Calculated properties

BAlAsSb [R3m] by DFT-PBEsol => volume of the conventional unit cell (hexagonal axes, Z = 3) 246.0 Å³
Sc<sub>3</sub>AsTe<sub>3</sub> [P2<sub>1</sub>/m] by hybrid DFT (HSE06) => volume of the conventional unit cell (14 atoms) 381.9 Å³, volume per atom 27.28 Å³
rock-salt niobium carbide [Fm-3m] by PET-OMAD-S (machine-learned potential) => volume of the conventional unit cell (Z = 4) 88.25 Å³
BaZnAl [Pnma] by DFT (LDA) => volume of the conventional unit cell (12 atoms) 284.8 Å³